DFT results

crystal  symmetry  system  method  result
Rb<sub>3</sub>SbF<sub>6</sub>  R3  under biaxial strain of +2% in the (0001) plane  HSE06+BSE  binding energy E<sub>b</sub> of the lowest-energy direct exciton 1.935 eV; lowest bright exciton energy 3.850 eV; refractive index at λ = 589 nm from the Bethe–Salpeter equation 1.639
Ca<sub>2</sub>AuSb  P4/mmm  -  HSE  computed band gap with SOC 0.00 eV
Au2CuGe  P4/mmm  -  r²SCAN  N(E<sub>F</sub>) including spin-orbit coupling 0.30 per eV per atom
SrCu<sub>9</sub>Sn<sub>4</sub>  I4/mcm  -  r²SCAN  g(E<sub>F</sub>) 0.18 per eV per atom